Calculated properties

At the HSE12s level, VInSbF6 (P3) shows a magnetic moment per atom of 0.3 μB per atom.
According to r2SCAN with HSE06 band edges, Co3Sc/amorphous HfO2 (remark: a learned potential made the glass; doubtful) has a p-type barrier height of 4.19 eV.
At the r²SCAN level, Sc6Se2S (P21/c, #14) shows an average Bader volume per Sc atom of 16.5 Å³, an average Bader volume per Se atom of 29.5 Å³ and an average Bader volume per S atom of 24.2 Å³.
According to r²SCAN, ZnPt6Mg5 (Cmmm, #65) has a zinc electric field gradient (Vzz) of -1.84 ×10²¹ V/m², an electric field gradient asymmetry η at the zinc nucleus of 0.11, a magnitude of the Zn quadrupole coupling constant of 5.44 MHz and a max. NQR freq. (Zn) of 1.63 MHz.